First-principles data

With DFT-PBE, we obtain for Al2Ca3Ge2 in No. 71 a density of 3.02 g/cc, an energy relative to competing phases of -3 meV atom⁻¹, a cohesive energy of 3.39 eV per atom and a D(EF) of 0.26 per eV per atom. Calculations on VBaN2 in No. 64 with DFT-r2SCAN yield a density of 5.43 g/cc, an energy relative to competing phases of 25 meV atom⁻¹ and a cohesive energy of 5.36 eV per atom. In experiments on In2Zn3S6 (hexagonal), the density is 4.23 g/cm³. With r2SCAN+rVV10, we obtain for In2Zn3S6 in No. 156 (ISPIN = 1) a density of 4.41 g/cc and a cohesive energy of 3.43 eV per atom. With DFT-r2SCAN, we obtain for CuBiOTe in No. 129 a density of 8.84 g/cc, an energy relative to competing phases of 23 meV atom⁻¹ and a cohesive energy of 3.41 eV per atom. Calculations on Bi2Hg2PdLi in No. 93 with DFT-PBE yield a density of 11.25 g/cc, an energy relative to competing phases of 45 meV atom⁻¹, a cohesive energy of 1.99 eV per atom and a D(EF) of 0.36 per eV per atom. Calculations on Li2Hg2Te3 in Imm2 with r2SCAN+rVV10 yield a density of 6.05 g/cc, an energy relative to competing phases of 153 meV atom⁻¹ and a cohesive energy of 2.19 eV per atom. Calculations on Ta2NaN3 in No. 164 with DFT-r2SCAN yield a density of 10.29 g/cc, an energy relative to competing phases of 96 meV atom⁻¹, a cohesive energy of 6.33 eV per atom and a D(EF) of 0.15 per eV per atom. Calculations on Sc7CoI12 in No. 148 with r2SCAN+U yield a density of 4.67 g/cc and an energy relative to competing phases of -15 meV atom⁻¹. Calculations on PbAgLa in No. 216 with DFT-PBE yield a density of 8.44 g/cc, an energy relative to competing phases of 41 meV atom⁻¹, a cohesive energy of 3.70 eV per atom and a D(EF) of 0.11 per eV per atom. Measurements on MoCl3 (C2/m) find a density of 3.74 g/cm³ (α). With r2SCAN+rVV10, we obtain for alpha-MoCl3 a density of 3.70 g/cc, an energy relative to competing phases of -88 meV atom⁻¹ and a cohesive energy of 3.75 eV per atom. With DFT-PBE, we obtain for Gd2NHCl2 in No. 49 a density of 6.11 g/cc, an energy relative to competing phases of 10 meV atom⁻¹ and a cohesive energy of 4.69 eV per atom. With DFT-r2SCAN, we obtain for Cu5BaS4 in No. 8 a density of 5.39 g/cc, an energy relative to competing phases of 20 meV atom⁻¹, a cohesive energy of 4.01 eV per atom and a D(EF) of 0.41 per eV per atom. With DFT-r2SCAN, we obtain for HgPdBa2 in No. 38 a density of 6.93 g/cc, a cohesive energy of 2.72 eV per atom and a D(EF) of 0.725 per eV per atom. With DFT-PBE, we obtain for GaYb in No. 221 a density of 8.66 g/cc, an energy relative to competing phases of -44 meV atom⁻¹, a cohesive energy of 2.68 eV per atom and a D(EF) of 0.88 per eV per atom. Experimentally, Ge (cubic, Fd-3m) has a density of 5.323 g/cm³ (298 K). Experimentally, Ge (phase not stated) has a cohesive energy of 375 kJ/mol (standard enthalpy of atomisation at 298 K). Calculations on fcc Ge with DFT-r2SCAN yield a density of 6.34 g/cc, a cohesive energy of 3.30 eV per atom and a D(EF) of 0.43 per eV per atom. With r2SCAN+rVV10, we obtain for NaSbO2 in No. 15 a density of 4.92 g/cc, an energy relative to competing phases of 16 meV atom⁻¹ and a cohesive energy of 4.06 eV per atom.